First-principles data

| formula | space group | method | result |
|---|---|---|---|
| Cs3NbO4 | I-42m | r2SCAN | cell volume V (16 atoms) 415.5 Å³ |
| tetragonal Ag2HgBr4 | No. 121 | r2SCAN | unit cell volume (Z = 2) 449.9 Å³; volume per atom 32.13 Å³ |